Compound; Space group; System; Method; Remark; Result
hexagonal GaTe; P63/mmc; electrons; PBEsol on HSE06 bands + SOC; -; "drift mobility along the a axis at 300 K 290 cm²/Vs; drift mobility along the c axis at 300 K 300 cm²/Vs"
GaP; -; n-type carriers; PBEsol on HSE06 bands; The power factor isn't converged with the carriers' mesh of wavevectors; "carrier drift mobility (300 K) 340 cm²/Vs; weighted mobility μw at 300 K 540 cm²/Vs; D(300 K) 8.8 cm²/s; τm(300 K) 67 fs; percent of resistivity from LA and TA phonons (rounded to the nearest 5%) 55; conductivity mass (300 K) 0.35 m_0"
Al4CO4; Cmc21; hole carriers; PBEsol on HSE06 bands; At their thermal speed the carriers would travel less than 0.5 nm between collisions, so transport in bands, which the calculation assumes, doesn't hold; "drift mobility along the a axis at 300 K 0.86 cm²/Vs; carrier drift mobility in the b direction at 300 K 0.23 cm²/Vs; drift mobility along the c axis at 300 K 0.31 cm²/Vs"
GeO8Sn3; Immm; hole carriers; PBEsol on HSE06 bands; -; "carrier drift mobility (300 K) 21 cm²/Vs; weighted mobility μw at 300 K 37 cm²/Vs; D(300 K) 0.54 cm²/s; τm(300 K) 18 fs; percent of resistivity from LA and TA phonons (rounded to the nearest 5%) 5; conductivity mass (300 K) 1.5 m_0"
GeS2; I-42d; hole carriers; PBEsol on HSE06 bands + SOC; The power factor isn't converged with the carriers' mesh of wavevectors; "drift mobility along the a axis at 300 K 26 cm²/Vs; drift mobility along the c axis at 300 K 42 cm²/Vs"